Fe2PaTiO6 [P1]
functional: r2SCAN+U
hole mass (at 13° from [01−1]): 5.3 m_e
hole mass (at 15° from [1−10]): 13 m_e

NaPb [I4_1/acd]
functional: r2SCAN
hole mass (in the ab plane): 0.20 m_e
hole mass (along c): 0.11 m_e

Ba10(PO4)6S [P-3]
functional: r2SCAN
hole mass (in the ab plane): 15 m_e
hole mass (along c): 28 m_e

CsBe2InF8 [C2/m]
functional: r2SCAN
hole mass (at 3° from [10−1]): 10 m_e
hole mass (along [101]): 29 m_e
hole mass (along b): 37 m_e

Na2Co(SeO4)2 [P-1]
functional: r2SCAN+U
hole mass (along a): 2.6 m_e
hole mass (at 4° from [01−1]): 19 m_e

BaNd2O4 [Pnma]
functional: r2SCAN
hole mass (along a): 3.5 m_e
hole mass (along b): 5.1 m_e
hole mass (along c): 8.6 m_e

CaCd2O3 [P-3m1]
functional: r2SCAN
hole mass (in the ab plane): 0.90 m_e
hole mass (along c): 1.9 m_e

TlCe2CuS4 [Cmcm]
functional: r2SCAN
hole mass (along b): 34 m_e

Na2Rh2SnO6 [C2/m]
functional: r2SCAN
hole mass (along b): 4.5 m_e
hole mass (at 4° from a): 5.5 m_e
hole mass (at 4° from the normal to the ab plane): 38 m_e

LiAt [P6_3mc]
functional: r2SCAN+rVV10
hole mass (in the ab plane): 2.0 m_e
hole mass (along c): 1.5 m_e

Na2FeS2 [Ibam]
functional: r2SCAN
hole mass (along c): 2.5 m_e
hole mass (along b): 32 m_e

Sr2Cu2TeSF2 [P4mm]
functional: r2SCAN
hole mass (in the ab plane): 0.55 m_e